Computed values

## LiH3S2 (space group C2/m)
HSE06+D3 results
mean distance from S to its nearest neighbour: 1.354 Å